First-principles data

1. Y₂Pd₃Si₂ in C2/m: r²SCAN absorption cross section per unit volume of a small sphere in water from 400 to 700 nm 17 μm²/μm³, absorption cross section per unit volume of a small sphere in water from 700 to 1350 nm 6.4 μm²/μm³
2. PdIrSe4 in P2/m: r²SCAN+rVV10 absorption cross section per unit volume of a small sphere in water from 400 to 700 nm 17 μm²/μm³, absorption cross section per unit volume of a small sphere in water from 700 to 1350 nm 4.5 μm²/μm³
3. NdAu₂Si₂ in I4/mmm: r²SCAN absorption cross section per unit volume of a small sphere in water from 400 to 700 nm 13 μm²/μm³, absorption cross section per unit volume of a small sphere in water from 700 to 1350 nm 6.1 μm²/μm³
4. VMo₂Si in P4₂/mmc: r²SCAN absorption cross section per unit volume of a small sphere in water from 400 to 700 nm 8.7 μm²/μm³, absorption cross section per unit volume of a small sphere in water from 700 to 1350 nm 3.1 μm²/μm³
5. Ca₃Ru₄Si₄ in I4̄3m: r²SCAN absorption cross section per unit volume of a small sphere in water from 400 to 700 nm 22 μm²/μm³, absorption cross section per unit volume of a small sphere in water from 700 to 1350 nm 6.4 μm²/μm³
6. SrFeOsO₆ in P312: r²SCAN+U absorption cross section per unit volume of a small sphere in water from 400 to 700 nm 8.5 μm²/μm³, absorption cross section per unit volume of a small sphere in water from 700 to 1350 nm 1.9 μm²/μm³
7. Pd₂NbIn in P4/mmm: r²SCAN absorption cross section per unit volume of a small sphere in water from 400 to 700 nm 16 μm²/μm³, absorption cross section per unit volume of a small sphere in water from 700 to 1350 nm 5.9 μm²/μm³
8. Ba₂MgIn₆ in P3̄m1: r²SCAN absorption cross section per unit volume of a small sphere in water from 400 to 700 nm 15 μm²/μm³, absorption cross section per unit volume of a small sphere in water from 700 to 1350 nm 4.3 μm²/μm³
9. Pd₅InP in P4/mmm: r²SCAN absorption cross section per unit volume of a small sphere in water from 400 to 700 nm 17 μm²/μm³, absorption cross section per unit volume of a small sphere in water from 700 to 1350 nm 3.9 μm²/μm³
10. Ho₂ReC₂ in Pnma: r²SCAN absorption cross section per unit volume of a small sphere in water from 400 to 700 nm 15 μm²/μm³, absorption cross section per unit volume of a small sphere in water from 700 to 1350 nm 6.6 μm²/μm³
11. NbFeNiRu in Pmmm: r²SCAN absorption cross section per unit volume of a small sphere in water from 400 to 700 nm 7.9 μm²/μm³, absorption cross section per unit volume of a small sphere in water from 700 to 1350 nm 2.8 μm²/μm³
12. AgZn₃Ga in Cmcm: r²SCAN absorption cross section per unit volume of a small sphere in water from 400 to 700 nm 6.7 μm²/μm³, absorption cross section per unit volume of a small sphere in water from 700 to 1350 nm 2.8 μm²/μm³
13. Pd₅Au₂Bi in I4/mmm: r²SCAN absorption cross section per unit volume of a small sphere in water from 400 to 700 nm 18 μm²/μm³, absorption cross section per unit volume of a small sphere in water from 700 to 1350 nm 3.7 μm²/μm³
14. β-SrSi₂ in I4₁/amd: r²SCAN absorption cross section per unit volume of a small sphere in water from 400 to 700 nm 23 μm²/μm³, absorption cross section per unit volume of a small sphere in water from 700 to 1350 nm 5.4 μm²/μm³
15. CaYCu4Si4 in P4/mmm: r²SCAN absorption cross section per unit volume of a small sphere in water from 400 to 700 nm 17 μm²/μm³, absorption cross section per unit volume of a small sphere in water from 700 to 1350 nm 8.2 μm²/μm³
16. Nb₂WSe₆ in C2/m: r²SCAN+rVV10 absorption cross section per unit volume of a small sphere in water from 400 to 700 nm 12 μm²/μm³, absorption cross section per unit volume of a small sphere in water from 700 to 1350 nm 5.3 μm²/μm³